First-principles data

[r²SCAN+rVV10] amorphous 66ZnO–26SiO2–8WO3 (mol%) (remark: a learned potential made the glass): electronic dielectric constant = 3.25, static dielectric constant = 9.90
[r²SCAN+rVV10] La6As3TeS2 [C2/m, no. 12]: mean Bader basin volume (La) = 23.2 Å³, mean Bader basin volume (As) = 34.8 Å³, mean Bader basin volume (Te) = 39.5 Å³, mean Bader basin volume (S) = 31.0 Å³